compound  space group  theory  absorption of a small sphere in water (400 to 700 nm) [μm²/μm³]  absorption of a small sphere in water (700 to 1350 nm) [μm²/μm³]
La2Pd4CuSi3  P-4m2  r2SCAN  23  7.3
Yb2Cd(BO3)2  C2/m  r2SCAN  5.0  6.3